Q: What does r2SCAN+rVV10 with HSE06 band edges give for a $\mathrm{Li_{Zn}}$ center in trigonal Zn$_{2}$CaSb$_{2}$ in No. 164 (remark: Its formation energy is below zero at every Fermi level, so either the crystal takes up this defect in bulk, or a competing phase that would limit it isn't listed)?
A: The acceptor level (0/-1) above E$_{v}$ is 0.01 eV and the acceptor level (0/-1) below E$_{c}$ is 0.49 eV.

Q: What does r2SCAN give for Al on La's site next to a vacancy of O in hexagonal La2O3 in P-3m1?
A: The double donor level (+2/+1) above E$_{v}$ is 3.06 eV, the donor level (+1/0) above E$_{v}$ is 3.71 eV, the acceptor level (0/-1) above E$_{v}$ is 3.98 eV and the double acceptor level (-1/-2) above E$_{v}$ is 4.23 eV.

Q: What does HSE06 give for a $\mathrm{C_{O}}$ center in amorphous O$_{71.43}$Nb$_{28.57}$ (site-averaged) (remark: this method failed its lab check; a learned potential made the glass)?
A: The double donor level (+2/+1) above E$_{v}$ is 3.58 eV, the double donor level (+2/+1) below E$_{c}$ is 0.74 eV, the donor level (+1/0) above E$_{v}$ is 3.06 eV, the donor level (+1/0) below E$_{c}$ is 1.26 eV, the transition level (+2/0) above E$_{v}$ is 3.32 eV and the transition level (+2/0) below E$_{c}$ is 1.00 eV.

Q: What does HSE06 give for a $\mathrm{Co_{Li}}$ center in ferroelectric NbLiO$_{3}$ in No. 161 (remark: further charges may be stable)?
A: The transition level (+4/+3) above E$_{v}$ is 0.58 eV, the transition level (+4/+3) below E$_{c}$ is 4.54 eV, the triple donor level (+3/+2) above E$_{v}$ is 1.01 eV, the triple donor level (+3/+2) below E$_{c}$ is 4.11 eV, the double donor level (+2/+1) above E$_{v}$ is 2.02 eV and the double donor level (+2/+1) below E$_{c}$ is 3.10 eV.

Task: estimate the DD-RSH-CAM result for As vacancy in ZnGeAsP in Cc.
Answer: acceptor level (0/-1) above E$_{v}$ 0.64 eV and acceptor level (0/-1) below E$_{c}$ 1.05 eV

Task: estimate the DD-RSH-CAM result for Sb on In's site in InAl3Sb4 in P-43m (remark: further charges may be stable).
Answer: double donor level (+2/+1) above E$_{v}$ 0.65 eV, double donor level (+2/+1) below E$_{c}$ 0.89 eV and donor level (+1/0) above E$_{v}$ 1.02 eV

Q: What does HSE06 give for a $\mathrm{Cl_{O}}$ center in tetragonal Nd$_{4}$Na$_{5}$Si$_{4}$O$_{16}$F in No. 82 (on the 8g position, fractional coordinates 0.11, 0.38, 0.03) (remark: 4f levels left out)?
A: The transition level (+1/-1) above E$_{v}$ is 5.18 eV and the transition level (+1/-1) below E$_{c}$ is 1.15 eV.

Task: estimate the HSE06 result for a $\mathrm{Nb_{La}}$ center in amorphous O$_{63.64}$La$_{18.18}$Si$_{18.18}$ (site-averaged) (remark: this method failed its lab check; a learned potential made the glass).
Answer: double donor level (+2/+1) above E$_{v}$ 3.26 eV, double donor level (+2/+1) below E$_{c}$ 2.57 eV, donor level (+1/0) above E$_{v}$ 4.13 eV, donor level (+1/0) below E$_{c}$ 1.71 eV, acceptor level (0/-1) above E$_{v}$ 4.90 eV and acceptor level (0/-1) below E$_{c}$ 0.93 eV

Task: estimate the r2SCAN+rVV10 with HSE06 band edges result for a $\mathrm{V_{Tl}}$ center in monoclinic TlLiHPO$_{3}$ in No. 5 (remark: further charges may be stable).
Answer: double acceptor level (-1/-2) above E$_{v}$ 4.94 eV and double acceptor level (-1/-2) below E$_{c}$ 0.20 eV

Task: estimate the HSE06 result for Ga on Bi's site in Bi25GaO39 in P1 (site 1a at 0.25 0.07 0.58) (remark: further charges may be stable).
Answer: transition level (0/-2) above E$_{v}$ 2.93 eV and transition level (0/-2) below E$_{c}$ 0.49 eV

Q: What does r2SCAN with HSE06 band edges give for interstitial H in LiAsF6 in R-3?
A: The donor level (+1/0) above E$_{v}$ is 5.59 eV, the donor level (+1/0) below E$_{c}$ is 2.79 eV, the acceptor level (0/-1) above E$_{v}$ is 6.03 eV and the acceptor level (0/-1) below E$_{c}$ is 2.35 eV.

Task: estimate the r2SCAN result for the $\mathrm{Ba_{Hf}}$–$\mathrm{S_{O}}$ complex in monoclinic HfO$_{2}$ (remark: Ba_Hf–S_O(+4) may not be converged).
Answer: transition level (+4/+2) above E$_{v}$ 0.89 eV

Task: estimate the HSE06 result for O on N's site in Ba2CaC6O6N6 in R-3.
Answer: transition level (+1/-1) above E$_{v}$ 4.45 eV and transition level (+1/-1) below E$_{c}$ 1.58 eV

Task: estimate the HSE06 result for As vacancy in InGa2As3 in Cc (site 4a at 0.36 0.41 0.11) (remark: further charges may be stable).
Answer: transition level (+1/-1) above E$_{v}$ 0.71 eV and transition level (+1/-1) below E$_{c}$ 0.30 eV

Task: estimate the r2SCAN+rVV10 with HSE06 band edges result for a $\mathrm{H_{i}}$ center in triclinic NbS$_{3}$ (remark: further charges may be stable).
Answer: transition level (+1/-1) above E$_{v}$ 0.54 eV and transition level (+1/-1) below E$_{c}$ 0.55 eV

Task: estimate the PBE0 result for the $\mathrm{C_{Al}}$–$\mathrm{O_{i}}$ complex in alpha-Al$_{2}$O$_{3}$ in No. 167 (remark: the host may rearrange around C_Al–O_i(+3)).
Answer: triple donor level (+3/+2) above E$_{v}$ 0.88 eV

Task: estimate the DD-RSH-CAM result for a $\mathrm{Al_{Zr}}$ center in monoclinic ZrO$_{2}$.
Answer: acceptor level (0/-1) above E$_{v}$ 1.82 eV and acceptor level (0/-1) below E$_{c}$ 4.35 eV

Q: What does HSE06 give for C on O's site next to Mg on Ga's site in beta-Ga2O3 in C2/m (remark: the host may rearrange around C_O–Mg_Ga(+1))?
A: The double donor level (+2/+1) above E$_{v}$ is 2.45 eV, the double donor level (+2/+1) below E$_{c}$ is 1.73 eV, the donor level (+1/0) above E$_{v}$ is 3.11 eV and the donor level (+1/0) below E$_{c}$ is 1.07 eV.

Q: What does r2SCAN with HSE06 band edges give for a $\mathrm{N_{Se}}$ center in orthorhombic CdCu$_{2}$GeSe$_{4}$ (2a position with (x, y, z) = (0, 0.7, 0.36))?
A: The acceptor level (0/-1) above E$_{v}$ is 0.05 eV and the acceptor level (0/-1) below E$_{c}$ is 0.89 eV.

Q: What does HSE06 give for a $\mathrm{Mg_{Cu}}$ center in tetragonal AlZn$_{2}$CuSe$_{4}$ in No. 121?
A: The donor level (+1/0) above E$_{v}$ is 2.21 eV and the donor level (+1/0) below E$_{c}$ is 0.02 eV.

Task: estimate the DD-RSH-CAM result for a $\mathrm{V_{Sb}}$ center in tetragonal GaPt$_{2}$Zr$_{2}$Sb in No. 122.
Answer: donor level (+1/0) above E$_{v}$ 0.52 eV, donor level (+1/0) below E$_{c}$ 0.70 eV, acceptor level (0/-1) above E$_{v}$ 0.72 eV, acceptor level (0/-1) below E$_{c}$ 0.50 eV, double acceptor level (-1/-2) above E$_{v}$ 0.93 eV and double acceptor level (-1/-2) below E$_{c}$ 0.28 eV

Q: What does HSE06 give for a $\mathrm{S_{F}}$ center in tetragonal AgBaSF in No. 129 (remark: further charges may be stable)?
A: The acceptor level (0/-1) above E$_{v}$ is 0.49 eV and the acceptor level (0/-1) below E$_{c}$ is 2.04 eV.

Task: estimate the HSE06 result for interstitial Mg in amorphous SiO2 (mean over sites) (remark: this method failed its lab check; a learned potential made the glass; HSE06 spreads holes too much in silica).
Answer: double donor level (+2/+1) above E$_{v}$ 4.23 eV, double donor level (+2/+1) below E$_{c}$ 3.26 eV, donor level (+1/0) above E$_{v}$ 4.76 eV and donor level (+1/0) below E$_{c}$ 2.73 eV

Task: estimate the HSE06 result for a $\mathrm{V_{Te}}$ center in monoclinic ZnMg$_{2}$Te$_{3}$ in No. 9 (4a position with (x, y, z) = (0.38, 0.08, 0.14)).
Answer: transition level (+2/0) above E$_{v}$ 1.49 eV, transition level (+2/0) below E$_{c}$ 1.44 eV, transition level (0/-2) above E$_{v}$ 2.30 eV and transition level (0/-2) below E$_{c}$ 0.63 eV